Simulation summary

cubic VBO$_4$ in P$\bar{4}$3n by HSE => theoretical band gap 4.45 eV
SrCaGa3 in Cmcm by r²SCAN => theoretical band gap 0.00 eV
cubic Ti$_3$Te in Pm$\bar{3}$n by HSE => theoretical band gap 0.00 eV
monoclinic NaCa$_3$AlAs$_2$Se$_2$ in C2/c by an optimally tuned hybrid with spin-orbit coupling => theoretical band gap 2.62 eV
orthorhombic LaRhS$_3$ in Pnma by r2SCAN+rVV10 => theoretical band gap 0.85 eV
monoclinic TlCd$_2$O$_2$(BO$_3$) in C2/m by r²SCAN => theoretical band gap 0.64 eV
triclinic Ag$_2$RhV$_2$S$_6$ in P$\bar{1}$ by HSE => theoretical band gap 1.65 eV
SrGa2Ge2O8 in P21/c by HSE => theoretical band gap 5.16 eV